First-principles data

Compound & Space group & System & Functional & Remark & Result \\
\hline
In$_{4}$As$_{3}$Se & I-42m & dilute solid solution of copper & r2SCAN+rVV10 & it replaces In & ΔH$_{sol}$ at saturation -1.28 eV; relaxation volume ΔV$_{rel}$ -37.7 Å³ per solute atom \\
CaGaN & P4/nmm & dilute solid solution of copper & DFT-r2SCAN & it replaces Ga & ΔH$_{sol}$ at saturation 0.81 eV; relaxation volume ΔV$_{rel}$ -2.4 Å³ per solute atom \\
Ta$_{5}$B$_{6}$ & Cmmm & dilute magnesium at the tantalum position & DFT-r2SCAN & - & ΔH$_{sol}$ at saturation 0.58 eV; relaxation volume ΔV$_{rel}$ -0.1 Å³ per solute atom \\
Sb8Te9 & R-3m & dilute Zr solute & r2SCAN+rVV10 & it replaces Sb & ΔH$_{sol}$ at saturation 0.89 eV; relaxation volume ΔV$_{rel}$ 0.7 Å³ per solute atom \\
Ru$_{5}$Si$_{3}$ & Pbam & dilute solid solution of tungsten & DFT-r2SCAN & it replaces Si & ΔH$_{sol}$ at saturation -0.52 eV; relaxation volume ΔV$_{rel}$ 4.8 Å³ per solute atom \\
wurtzite-stannite Ag$_{2}$HgSnSe$_{4}$ & - & dilute solid solution of silicon & r2SCAN+rVV10 & it replaces Sn & ΔH$_{sol}$ at saturation 0.40 eV; relaxation volume ΔV$_{rel}$ -16.9 Å³ per solute atom \\
W$_{2}$C & P-31m & dilute solid solution of gold & DFT-r2SCAN & it replaces W & ΔH$_{sol}$ at saturation 2.61 eV; relaxation volume ΔV$_{rel}$ 4.1 Å³ per solute atom \\
ZrIn$_{3}$ & I4/mmm & dilute solid solution of manganese & DFT-r2SCAN & it replaces In & ΔH$_{sol}$ at saturation 0.45 eV; relaxation volume ΔV$_{rel}$ -4.3 Å³ per solute atom; impurity moment μ$_{imp}$ 4.2 μ_B \\
ScAg2Al & Fm-3m & dilute Ni solute & DFT-r2SCAN & it replaces Ag & ΔH$_{sol}$ at saturation 0.80 eV; relaxation volume ΔV$_{rel}$ -7.6 Å³ per solute atom \\
Sc$_{3}$PtSi$_{3}$ & Pnma & dilute solid solution of bismuth & DFT-r2SCAN & it replaces Si & ΔH$_{sol}$ at saturation 1.42 eV; relaxation volume ΔV$_{rel}$ 13.9 Å³ per solute atom \\
Ti2GeSi & P21/m & dilute Ru solute & DFT-r2SCAN & it replaces Ti & ΔH$_{sol}$ at saturation 1.43 eV; relaxation volume ΔV$_{rel}$ -2.1 Å³ per solute atom \\
NbAs & I4$_{1}$md & dilute solid solution of barium & DFT-r2SCAN & it replaces Nb & ΔH$_{sol}$ at saturation 5.65 eV; relaxation volume ΔV$_{rel}$ 24.6 Å³ per solute atom \\
hexagonal TaB$_{2}$ & - & dilute solid solution of copper & DFT-r2SCAN & it replaces B & ΔH$_{sol}$ at saturation 0.50 eV; relaxation volume ΔV$_{rel}$ 7.6 Å³ per solute atom; strongest solute–vacancy binding energy among neighboring sites -0.24 eV \\